Q: What does HSE06 give for Sr2SnO4 (Cmce)?
A: The unit cell volume (28 atoms) is 414.6 Å³ and the volume per atom is 14.81 Å³.